ZrCuGeAs (P4/nmm) was studied in r²SCAN, where its B_0 equals 126 GPa.
Within r²SCAN, Ca3Au (Cmcm, orthorhombic) is found to have an interband part of Im ε(ω) at a photon energy of 0.5 eV of 55, an interband part of Im ε(ω) at a photon energy of 0.75 eV of 39, an interband part of Im ε(ω) at a photon energy of 1 eV of 30, an interband part of Im ε(ω) at a photon energy of 1.25 eV of 16, an interband part of Im ε(ω) at a photon energy of 1.5 eV of 8.5 and an interband part of Im ε(ω) at a photon energy of 2 eV of 7.2.